Calculated properties

Compound & Symmetry & Theory & ωp [eV] & Fermi velocity vF (rms) [×10⁵ m/s] & ρ0 × λ [×10⁻¹⁶ Ω m²] & Smallest principal plasma frequency [eV] & Maximum Drude plasma frequency [eV] & Electrical resistivity times electron mean free path (ρ·λ) for transport along the best axis [×10⁻¹⁶ Ω m²] \\
\hline
monoclinic BaSrCaAu2 & C2/m & r²SCAN & 2.34 & 3.95 & 37.2 & 2.10 & 2.55 & 33.3 \\
trigonal La3Ni2Ru2P4 & P-3m1 & r²SCAN & 3.45 & 3.63 & 15.9 & 1.12 & 4.15 & 11.2 \\
orthorhombic Ta6Mo5Zn & Immm & r²SCAN & 4.27 & 4.20 & 12.6 & 3.81 & 4.52 & 10.8 \\
monoclinic Hf2Au6Zn & C2/m & r²SCAN & 4.00 & 5.92 & 20.6 & 3.19 & 4.67 & 15.9 \\
orthorhombic MgNiIn2 & Cmcm & r²SCAN & 5.42 & 7.97 & 14.0 & 4.41 & 6.18 & 11.2 \\
monoclinic Y4AuPSe2 & P2/m & r²SCAN & 2.68 & 3.70 & 26.5 & 2.36 & 2.89 & 23.6 \\
monoclinic Y6SnP2Se3 & C2/m & r²SCAN & 3.64 & 6.24 & 24.6 & 3.13 & 3.87 & 20.7 \\
orthorhombic AuBi & Cmcm & r²SCAN & 7.59 & 11.3 & 10.1 & 6.87 & 8.07 & 9.17 \\
tetragonal Mn3Pd12Al & P4/mmm & r²SCAN & 4.94 & 3.95 & 9.70 & 4.66 & 5.07 & 9.12 \\
tetragonal Sr2PtCu3As4 & P-4m2 & r²SCAN & 4.40 & 5.91 & 16.9 & 2.92 & 4.97 & 13.8 \\
hexagonal La3PdGa3Ge2 & P-62m & r²SCAN & 2.89 & 4.31 & 26.7 & 2.78 & 3.09 & 21.3 \\
orthorhombic CaAu10Ga2 & Fmmm & r²SCAN & 4.86 & 7.58 & 17.3 & 4.25 & 5.22 & 14.5 \\